Calculated properties

MACE-MPA-0 (machine-learned potential) run on ZnSiPAs in Cc, No. 9 finished: volume of the conventional unit cell (Z = 4) = 333.0 Å³, volume per atom = 20.81 Å³
PBEsol+D3(BJ) run on lanthanum aluminum silicide (La2Al3Si) in Pmm2, No. 25 finished: volume of the conventional unit cell = 135.5 Å³, number of atoms in the cell = 6
r²SCAN run on titanium technetium nitride (Ti3TcN) in Pm-3m, No. 221 finished: volume of the conventional unit cell (Z = 1) = 68.35 Å³, volume per atom = 13.67 Å³
LDA run on lead strontium zirconium oxide (PbSrZr2O6) in P4/mmm, No. 123 finished: volume of the conventional unit cell = 138.6 Å³, number of formula units Z = 1
PET-OMat-S (machine-learned potential) run on NiSiO3 in C2/c, No. 15 finished: volume of the conventional unit cell = 442.7 Å³, number of atoms in the cell = 40, volume per atom = 11.07 Å³
r²SCAN run on Sr4N2FBr in C2/m, No. 12 finished: volume of the conventional unit cell = 346.5 Å³, number of atoms in the cell = 16, volume per atom = 21.66 Å³
r²SCAN run on Rh-Pt-Ga compound Rh2PtGa in I4/mcm, No. 140 finished: volume of the conventional unit cell = 227.4 Å³, number of atoms in the cell = 16
r²SCAN run on aluminum bismuth oxide (AlBiO4) in P3121, No. 152 finished: volume of the conventional unit cell (18 atoms) = 276.7 Å³